Computed values

Task: estimate the r²SCAN result for BiAm3Ru4O14 (R-3m).
Answer: plasma frequency 1.15 eV, r.m.s. Fermi speed 1.46 ×10⁵ m/s, ρ_0λ product 58.7 ×10⁻¹⁶ Ω m², lowest plasma frequency ω_p 1.08 eV, maximum plasma frequency 1.27 eV and best-axis ρλ 45.5 ×10⁻¹⁶ Ω m²

Task: estimate the r²SCAN result for ZrPd2Pt8 (C2/m).
Answer: plasma frequency 3.19 eV, r.m.s. Fermi speed 2.23 ×10⁵ m/s, ρ_0λ product 12.9 ×10⁻¹⁶ Ω m², lowest plasma frequency ω_p 3.08 eV, maximum plasma frequency 3.30 eV and best-axis ρλ 12.2 ×10⁻¹⁶ Ω m²

Q: What does r²SCAN give for NbPd9Ga2 (P4/mmm)?
A: The plasma frequency is 2.91 eV, the r.m.s. Fermi speed is 3.48 ×10⁵ m/s, the ρ_0λ product is 23.5 ×10⁻¹⁶ Ω m², the lowest plasma frequency ω_p is 2.36 eV, the maximum plasma frequency is 3.15 eV and the best-axis ρλ is 21.1 ×10⁻¹⁶ Ω m².

Task: estimate the r2SCAN+U+rVV10 result for CuRuI6 (C2/m).
Answer: plasma frequency 1.36 eV, r.m.s. Fermi speed 1.81 ×10⁵ m/s, ρ_0λ product 52.7 ×10⁻¹⁶ Ω m², lowest plasma frequency ω_p 0.94 eV, maximum plasma frequency 1.87 eV and best-axis ρλ 29.8 ×10⁻¹⁶ Ω m²

Q: What does r²SCAN give for Ni2Cu3Ga (Cmcm)?
A: The plasma frequency is 5.20 eV, the r.m.s. Fermi speed is 5.37 ×10⁵ m/s, the ρ_0λ product is 10.4 ×10⁻¹⁶ Ω m², the lowest plasma frequency ω_p is 4.86 eV, the maximum plasma frequency is 5.66 eV and the best-axis ρλ is 9.48 ×10⁻¹⁶ Ω m².

Q: What does r²SCAN give for Ti2Nb2GaC3 (P63/mmc)?
A: The plasma frequency is 3.02 eV, the r.m.s. Fermi speed is 2.63 ×10⁵ m/s, the ρ_0λ product is 15.7 ×10⁻¹⁶ Ω m², the lowest plasma frequency ω_p is 2.94 eV, the maximum plasma frequency is 3.19 eV and the best-axis ρλ is 15.5 ×10⁻¹⁶ Ω m².

Q: What does r²SCAN give for LuTc4Ge2 (Cmmm)?
A: The plasma frequency is 3.73 eV, the r.m.s. Fermi speed is 3.46 ×10⁵ m/s, the ρ_0λ product is 13.3 ×10⁻¹⁶ Ω m², the lowest plasma frequency ω_p is 2.15 eV, the maximum plasma frequency is 4.36 eV and the best-axis ρλ is 9.75 ×10⁻¹⁶ Ω m².

Task: estimate the r²SCAN result for MgCo (Fd-3m).
Answer: plasma frequency 4.68 eV, r.m.s. Fermi speed 4.10 ×10⁵ m/s, ρ_0λ product 14.6 ×10⁻¹⁶ Ω m² and degree of transport spin polarisation 90 %

Task: estimate the r2SCAN+rVV10 result for SrP15 (P-1).
Answer: plasma frequency 1.19 eV, r.m.s. Fermi speed 1.86 ×10⁵ m/s, ρ_0λ product 73.3 ×10⁻¹⁶ Ω m², lowest plasma frequency ω_p 0.97 eV, maximum plasma frequency 1.44 eV and best-axis ρλ 57.4 ×10⁻¹⁶ Ω m²

Q: What does r²SCAN give for Ni12AlGe3 (P4/mmm)?
A: The plasma frequency is 1.89 eV, the r.m.s. Fermi speed is 1.63 ×10⁵ m/s, the ρ_0λ product is 27.8 ×10⁻¹⁶ Ω m², the lowest plasma frequency ω_p is 1.63 eV, the maximum plasma frequency is 2.00 eV and the best-axis ρλ is 24.4 ×10⁻¹⁶ Ω m².

Q: What does r²SCAN give for La2ScCu (P4mm)?
A: The plasma frequency is 3.25 eV, the r.m.s. Fermi speed is 3.11 ×10⁵ m/s, the ρ_0λ product is 16.1 ×10⁻¹⁶ Ω m², the lowest plasma frequency ω_p is 1.37 eV, the maximum plasma frequency is 3.86 eV and the best-axis ρλ is 11.9 ×10⁻¹⁶ Ω m².

Task: estimate the r²SCAN result for Nb6RhIr (Pm-3).
Answer: plasma frequency 3.93 eV, r.m.s. Fermi speed 4.35 ×10⁵ m/s and ρ_0λ product 14.9 ×10⁻¹⁶ Ω m²

Q: What does r²SCAN give for Hf3ZrRh2 (P4/mmm)?
A: The plasma frequency is 4.13 eV, the r.m.s. Fermi speed is 4.29 ×10⁵ m/s, the ρ_0λ product is 13.2 ×10⁻¹⁶ Ω m², the lowest plasma frequency ω_p is 2.99 eV, the maximum plasma frequency is 4.59 eV and the best-axis ρλ is 10.8 ×10⁻¹⁶ Ω m².

Task: estimate the r2SCAN+rVV10 result for La2MgBi (P4/mmm).
Answer: plasma frequency 2.56 eV, r.m.s. Fermi speed 6.06 ×10⁵ m/s, ρ_0λ product 49.2 ×10⁻¹⁶ Ω m², lowest plasma frequency ω_p 2.00 eV, maximum plasma frequency 3.43 eV and best-axis ρλ 28.0 ×10⁻¹⁶ Ω m²

Task: estimate the r²SCAN result for Fe3Co4Ge (P4/mmm).
Answer: plasma frequency 5.48 eV, r.m.s. Fermi speed 7.60 ×10⁵ m/s, ρ_0λ product 13.9 ×10⁻¹⁶ Ω m², lowest plasma frequency ω_p 5.45 eV, maximum plasma frequency 5.49 eV and best-axis ρλ 13.9 ×10⁻¹⁶ Ω m²

Task: estimate the r²SCAN result for La2Ag15In2 (R-3m).
Answer: plasma frequency 3.91 eV, r.m.s. Fermi speed 4.78 ×10⁵ m/s, ρ_0λ product 16.7 ×10⁻¹⁶ Ω m², lowest plasma frequency ω_p 3.79 eV, maximum plasma frequency 4.13 eV and best-axis ρλ 15.6 ×10⁻¹⁶ Ω m²

Task: estimate the r²SCAN result for YCo4Al (F-43m).
Answer: plasma frequency 3.20 eV, r.m.s. Fermi speed 2.20 ×10⁵ m/s, ρ_0λ product 11.7 ×10⁻¹⁶ Ω m² and degree of transport spin polarisation -22 %

Task: estimate the r²SCAN result for Hf2TiNbN (P4/mmm).
Answer: plasma frequency 4.35 eV, r.m.s. Fermi speed 4.54 ×10⁵ m/s, ρ_0λ product 12.3 ×10⁻¹⁶ Ω m², lowest plasma frequency ω_p 4.31 eV, maximum plasma frequency 4.36 eV and best-axis ρλ 11.9 ×10⁻¹⁶ Ω m²

Q: What does r²SCAN give for VAuGa (P21/m)?
A: The plasma frequency is 3.57 eV, the r.m.s. Fermi speed is 5.50 ×10⁵ m/s, the ρ_0λ product is 24.1 ×10⁻¹⁶ Ω m², the lowest plasma frequency ω_p is 2.15 eV, the maximum plasma frequency is 4.66 eV and the best-axis ρλ is 15.6 ×10⁻¹⁶ Ω m².

Task: estimate the r²SCAN result for HfRhGe (Pnma).
Answer: plasma frequency 3.03 eV, r.m.s. Fermi speed 3.03 ×10⁵ m/s, ρ_0λ product 16.8 ×10⁻¹⁶ Ω m², lowest plasma frequency ω_p 2.66 eV, maximum plasma frequency 3.36 eV and best-axis ρλ 14.1 ×10⁻¹⁶ Ω m²

Task: estimate the r²SCAN result for Ag5Au12Al2 (Immm).
Answer: plasma frequency 6.29 eV, r.m.s. Fermi speed 9.81 ×10⁵ m/s, ρ_0λ product 12.8 ×10⁻¹⁶ Ω m², lowest plasma frequency ω_p 5.81 eV, maximum plasma frequency 6.70 eV and best-axis ρλ 11.4 ×10⁻¹⁶ Ω m²

Q: What does r²SCAN give for Y3Rh4Zn (P4/mmm)?
A: The plasma frequency is 4.51 eV, the r.m.s. Fermi speed is 6.60 ×10⁵ m/s, the ρ_0λ product is 16.7 ×10⁻¹⁶ Ω m², the lowest plasma frequency ω_p is 4.43 eV, the maximum plasma frequency is 4.68 eV and the best-axis ρλ is 16.0 ×10⁻¹⁶ Ω m².

Q: What does r²SCAN give for ScTi2Zn3 (P4/mmm)?
A: The plasma frequency is 2.71 eV, the r.m.s. Fermi speed is 3.30 ×10⁵ m/s and the ρ_0λ product is 23.3 ×10⁻¹⁶ Ω m².

Task: estimate the r²SCAN result for RhAl6Si2 (P-62m).
Answer: plasma frequency 5.30 eV, r.m.s. Fermi speed 10.0 ×10⁵ m/s, ρ_0λ product 18.4 ×10⁻¹⁶ Ω m², lowest plasma frequency ω_p 4.24 eV, maximum plasma frequency 6.96 eV and best-axis ρλ 11.2 ×10⁻¹⁶ Ω m²

Q: What does r2SCAN+rVV10 give for Rb2Pb2PaS6 (C2/m)?
A: The plasma frequency is 1.79 eV, the r.m.s. Fermi speed is 2.73 ×10⁵ m/s, the ρ_0λ product is 44.3 ×10⁻¹⁶ Ω m², the lowest plasma frequency ω_p is 0.21 eV, the maximum plasma frequency is 2.38 eV and the best-axis ρλ is 26.1 ×10⁻¹⁶ Ω m².

Task: estimate the r²SCAN result for MgCu6Al8 (R-3).
Answer: plasma frequency 5.20 eV, r.m.s. Fermi speed 7.88 ×10⁵ m/s, ρ_0λ product 15.8 ×10⁻¹⁶ Ω m², lowest plasma frequency ω_p 5.17 eV, maximum plasma frequency 5.22 eV and best-axis ρλ 14.8 ×10⁻¹⁶ Ω m²

Q: What does r²SCAN give for MgIrPdZn (Pmmm)?
A: The plasma frequency is 5.69 eV, the r.m.s. Fermi speed is 8.33 ×10⁵ m/s, the ρ_0λ product is 13.2 ×10⁻¹⁶ Ω m², the lowest plasma frequency ω_p is 4.83 eV, the maximum plasma frequency is 6.29 eV and the best-axis ρλ is 11.0 ×10⁻¹⁶ Ω m².

Q: What does r²SCAN give for Sc2Ni4P3 (P-62m)?
A: The plasma frequency is 1.57 eV, the r.m.s. Fermi speed is 1.72 ×10⁵ m/s, the ρ_0λ product is 39.5 ×10⁻¹⁶ Ω m², the lowest plasma frequency ω_p is 0.76 eV, the maximum plasma frequency is 2.49 eV and the best-axis ρλ is 17.3 ×10⁻¹⁶ Ω m².

Task: estimate the r²SCAN result for Nb2Mo4Ge3C3 (C2/c).
Answer: plasma frequency 3.92 eV, r.m.s. Fermi speed 3.73 ×10⁵ m/s, ρ_0λ product 12.9 ×10⁻¹⁶ Ω m², lowest plasma frequency ω_p 3.07 eV, maximum plasma frequency 4.38 eV and best-axis ρλ 10.2 ×10⁻¹⁶ Ω m²

Q: What does r²SCAN give for BaPd6In4 (P-6m2)?
A: The plasma frequency is 3.73 eV, the r.m.s. Fermi speed is 5.14 ×10⁵ m/s, the ρ_0λ product is 19.8 ×10⁻¹⁶ Ω m², the lowest plasma frequency ω_p is 3.70 eV, the maximum plasma frequency is 3.75 eV and the best-axis ρλ is 17.9 ×10⁻¹⁶ Ω m².

Q: What does r²SCAN give for Mg4Ag4Zn3 (I4/mmm)?
A: The plasma frequency is 7.12 eV, the r.m.s. Fermi speed is 11.2 ×10⁵ m/s, the ρ_0λ product is 11.5 ×10⁻¹⁶ Ω m², the lowest plasma frequency ω_p is 6.46 eV, the maximum plasma frequency is 7.43 eV and the best-axis ρλ is 10.3 ×10⁻¹⁶ Ω m².

Task: estimate the r²SCAN result for anti-post-perovskite V3PN.
Answer: plasma frequency 3.58 eV, r.m.s. Fermi speed 2.95 ×10⁵ m/s, ρ_0λ product 12.0 ×10⁻¹⁶ Ω m², lowest plasma frequency ω_p 2.89 eV, maximum plasma frequency 3.92 eV and best-axis ρλ 9.97 ×10⁻¹⁶ Ω m²